Calculated properties

With r2SCAN+U, we obtain for Li₃CoCr₃O₈ (space group R-3m, no. 166) a basal-plane hole effective mass of 3.4 m₀ and a hole effective mass along c of 5.3 m₀.

With DFT (PBEsol), we obtain for Ba₃HfMn₂O₉ (space group P-3m1, no. 164) (remark: doubtful) a CBM effective mass of 0.59 m₀.

With r2SCAN+rVV10, we obtain for C₈H₁₀BaN₄O₈ (space group P-1, no. 2) a K/G of 2.82, a vl of 4.69 km/s, a transverse elastic wave velocity vt of 2.30 km/s, a Debye sound velocity vD of 2.59 km/s, a characteristic Debye temperature Θ of 363 K and a minimum lattice thermal conductivity κ_min of 1.2 W/(m·K).

Calculations on B₅N₂P₂As (space group Cm, no. 8) with HISS (remark: doubtful) yield a harmonic average of the effective mass of holes over crystal directions of 0.323 m₀.

With DFT (r2SCAN), we obtain for NiZrWN₄ (space group P4₁22, no. 91) (spin polarization neglected) a crystal density of 8.09 g/cm^3, a cohesion energy of 5.96 eV atom⁻¹ and a density of states at the Fermi level of 0.66 per eV per atom.

Calculations on the (010) Cd₅S₃SeTe surface (space group Imm2, no. 44) (6.4 Å thick film) with DFT (PBEsol) yield a surface energy σ of 0.38 J m⁻².

Calculations on Hg substituting for In in La2InBi5 (space group Cmmm) (1 in 4) with DFT (PBEsol) yield a N(E) within ~0.4 eV of EF of 0.597 states/eV per atom.

With vdW-DF3-opt2, we obtain for SrV₂O₆ (strontium metavanadate) (space group C2/m, no. 12) (remark: doubtful: it relaxed to a cell whose proportions differ from the given one's by over 8%) a frequency of the lowest Γ-point optical mode (negative values denote imaginary frequencies) of 82.41 1/cm.

Calculations on Co₅Ga (space group C2/m, no. 12) with DFT (r2SCAN) (remark: metallic, and in good metals electrons carry most of the heat) yield an electronic contribution to the thermal conductivity (WF law, PBEsol, 300 K) of 110 W/(m·K), a K/G of 2.47, a vl of 5.71 km/s, a transverse elastic wave velocity vt of 2.93 km/s, a Debye sound velocity vD of 3.28 km/s, a characteristic Debye temperature Θ of 435 K and a minimum lattice thermal conductivity κ_min of 1.3 W/(m·K).

Calculations on CsTlV2O6 (space group C2/c) with DFT (r2SCAN) yield a 5p-projected electron count per Cs site in the occupied bands of 5.9, an occupied Cs 5p band center relative to the valence band maximum of -6.19 eV, a 6s-projected electron count per Tl site in the occupied bands of 1.8, an occupied Tl 6s band center relative to the valence band maximum of -2.38 eV, a 6p-projected electron count per Tl site in the occupied bands of 0.5 and an occupied Tl 6p band center relative to the valence band maximum of -2.88 eV.

With DFT (r2SCAN), we obtain for TaMnRuPt (space group Pmmm, no. 47) a magnitude of the Mn spin magnetic moment with spin-orbit coupling of 3.62 μ_B.

With r2SCAN+rVV10, we obtain for BaLa2MnSe5 (space group I4/mcm) an occupied Mn 3d band center relative to the valence band maximum of -2.70 eV, a 4p-projected electron count per Se site in the occupied bands of 4.9 and an occupied Se 4p band center relative to the valence band maximum of -2.26 eV.